Calculated properties

* Mg₈Au₂Al (Imm2, No. 44): r²SCAN calculated E_gap with SO coupling 0.00 eV
* HoB2C2 (P4/mbm), electrons: HSE06 Seebeck coefficient (1e+18 cm⁻³ doping, 600 K) -9 μV/K, Seebeck coefficient (1e+19 cm⁻³ doping, 600 K) -9 μV/K, Seebeck coefficient (1e+20 cm⁻³ doping, 600 K) -9 μV/K, Seebeck coefficient (1e+21 cm⁻³ doping, 600 K) -8 μV/K
* ordered PbGe₀.₄Si₀.₆ (Imm2, No. 44): LDA ΔH_f 0.31 eV atom⁻¹
* SrBiMnFeO₆ (R3, No. 146), for T = 300 K: r2SCAN+U third-order force as a percentage of the second-order force for classical thermal displacements 15, percent of heat-carrying phonon scattering due to four-phonon processes 13, coherence contribution to lattice thermal conductivity in percent 19